Simulation summary

Within r²SCAN, CsAgMnSe2 [I-4m2] is found to have a Néel point of 108 K, a mean-field ordering temperature of 260 K, a θCW of -259 K, an energy width of the spin-wave spectrum of 28 meV and a largest spin-wave velocity of 13 km/s.
rocksalt TmTe (4f states included as valence states) was studied in PBE0, where its single-crystal elastic constant C33 equals 93.3 GPa, its single-crystal elastic constant C44 equals 19.6 GPa and its single-crystal elastic constant C66 equals 19.6 GPa. Measurements on it find a C44 of 18.6 GPa.
Within r2SCAN+rVV10 with HSE06 band edges, a V_{Se} center in Ga₅As₃Se₃ [Pmm2, #25] (1b site (0, 0.5, 0.76), under growth conditions most favorable to the defect) is found to have a midgap formation energy of 1.12 eV.
Zr3Ni2 [P4/mbm] was studied in r²SCAN, where its colour parameter L* equals 81, its a* coordinate in CIELAB color space equals -2, its b* coordinate in CIELAB colour space equals 8 and its CIE 1976 a,b chroma equals 8.
Within r2SCAN+rVV10, TiAl (101) in contact with CuAl2-type Ta₂Si (112) is found to have a work of separation (WoS) of 3.91 J m-2, a metal–substrate work of adhesion Wa (not exceeding 2σ_metal) of 3.91 J m-2, a contact angle θ of 25 ° and a metal–substrate distance of 1.95 angstrom.
Bi₂OS₂ [P4/nmm, #129] (+3% biaxial strain parallel to (110), zero out-of-plane strain) was studied in r2SCAN+D3(BJ), where its lowest optical phonon frequency at Γ (imaginary shown as negative) equals -106.4 cm^-1.
P₂TeS₆ [R3, #146] was studied in r2SCAN+rVV10 and r2SCAN, where its mean energy of the longitudinal polar phonons equals 28 meV.
Within r²SCAN, KBe₂(BO₃)F₂ [R32, #155] (calculated at 300 K) is found to have a lattice contribution to the thermal conductivity of 3.2 W m-1 K-1, a lattice thermal conductivity without isotope scattering of 3.2 W m-1 K-1, a phonon thermal conductivity for a grain size of 100 nm of 3.0 W m-1 K-1, a lattice heat diffusivity of 1.5 mm²/s, an isochoric heat capacity Cv of 2.21 MJ/(m³ K) and a mode-heat-capacity-weighted average anharmonic linewidth as a percentage of frequency of 5.1. Experiment gives it a thermal conductivity of 2.5 W/(m K) (single crystal).
Within r2SCAN+D3(BJ), NaLiCa₂Cl₆ [R3, #146] (superlattice period 1 + 1) is found to have a computed E_gap of 6.4 eV.
Within GGA-PBEsol, Si₃Ge₇ [I4̄m2, #119] is found to have a volume of 22 Å³ per atom.
ScAl3C3 [P63/mmc] was studied in PET-MAD-S 1.6 (machine-learned potential), where its E_form equals -0.5 eV per atom.
trigonal SiO₂ (101̄0)/monoclinic BiVO₄ (010) was studied in r2SCAN+rVV10, where its closest atomic contact across the interface equals 1.64 angstrom.